{"compound": "Y2FeS4", "space_group": "P-1", "method": "r2SCAN+rVV10", "maximum magnetic moment on an individual atom [μ_B]": 3.15, "spontaneous magnetization [T]": 0.00, "unsigned degree of spin polarisation at E_F [%]": 0.00, "magnetic energy difference ΔE = E_other − E_FM (lowest-energy other order) [meV per magnetic atom]": -160}
{"compound": "Fe32O35", "space_group": "P1", "method": "r2SCAN+U", "maximum magnetic moment on an individual atom [μ_B]": 3.90, "spontaneous magnetization [T]": 0.00, "magnetic energy difference ΔE = E_other − E_FM (lowest-energy other order) [meV per magnetic atom]": -61}
{"compound": "CoSn(PO4)2", "space_group": "C2/m", "method": "r2SCAN+U", "maximum magnetic moment on an individual atom [μ_B]": 2.58, "spontaneous magnetization [T]": 0.00, "magnetic energy difference ΔE = E_other − E_FM (lowest-energy other order) [meV per magnetic atom]": -1}
{"compound": "ScHf2Ge4VSe12", "space_group": "C2", "method": "r2SCAN+rVV10", "maximum magnetic moment on an individual atom [μ_B]": 1.80, "spontaneous magnetization [T]": 0.00, "unsigned degree of spin polarisation at E_F [%]": 0.00, "magnetic energy difference ΔE = E_other − E_FM (lowest-energy other order) [meV per magnetic atom]": -39}
{"compound": "Ti10Cr2Mn5C2", "space_group": "I4/mmm", "method": "r2SCAN meta-GGA", "remark": "the magnetic order is undecided", "maximum magnetic moment on an individual atom [μ_B]": 2.67, "spontaneous magnetization [T]": 0.00, "unsigned degree of spin polarisation at E_F [%]": 0.00, "magnetic energy difference ΔE = E_other − E_FM (lowest-energy other order) [meV per magnetic atom]": -2}
{"compound": "Cu2RuO5", "space_group": "P2/m", "method": "r2SCAN meta-GGA", "maximum magnetic moment on an individual atom [μ_B]": 1.18, "spontaneous magnetization [T]": 0.02, "unsigned degree of spin polarisation at E_F [%]": 1}
{"compound": "Ba2CuO3", "space_group": "Immm", "method": "r2SCAN+rVV10", "maximum magnetic moment on an individual atom [μ_B]": 0.41, "spontaneous magnetization [T]": 0.00, "magnetic energy difference ΔE = E_other − E_FM (lowest-energy other order) [meV per magnetic atom]": -50}
{"compound": "CaCoTi(PO4)3", "space_group": "R3c", "method": "r2SCAN+U", "maximum magnetic moment on an individual atom [μ_B]": 3.07, "spontaneous magnetization [T]": 0.00, "magnetic energy difference ΔE = E_other − E_FM (lowest-energy other order) [meV per magnetic atom]": -30}